crystal & symmetry & system & method & computed bandgap energy [eV] & experiment \\
\hline
Ag2TeO4 & C2/c & - & DFT-HSE06 & 1.25 & - \\
Na3LaY2Te6 & C2/m & - & r2SCAN+rVV10 & 1.60 & - \\
PbGeTe$_6$ & #123 & +0.8% biaxial strain in the (110) plane & TM & 0.00 & - \\
CaCuO(AsO4) & P212121 & - & DFT-HSE06 & 2.37 & - \\
Al$_3$In$_3$P$_5$As & #156 & - & DFT (LDA) & 0.77 & - \\
Hf5Zn2Ga & I4/mmm & - & r2SCAN+rVV10 & 0.00 & - \\
AlNi$_2$V & #123 & +2% biaxial strain in the (001) plane, other dimensions held & r2SCAN+rVV10 & 0.00 & unstrained AlNi2V (Heusler, Fm-3m): band gap 0 eV (a metal, no gap) \\
Sn$_2$AuPd$_9$ & #123 & - & HISS & 0.00 & - \\